DFT results

formula, space group, system, theory, remark, formation energy in BEEF-vdW [eV per atom], spread of the formation energy over BEEF-vdW's ensemble [eV per atom], spread of the energy above the mixture of its competing phases [meV per atom], share of the ensemble in which it lies below the mixture of its competing phases [%]
Sc₄Zr₅C₆N₂HF, "R3m, rhombohedral", compare: mixture, BEEF-vdW, -, -1.232, 0.171, 5, 0.00
Sn₄As₂Se, "R3̄m, rhombohedral", compare: mixture, BEEF-vdW, relaxed again to a volume 9% larger than its try's, -0.154, 0.049, 3, 0.00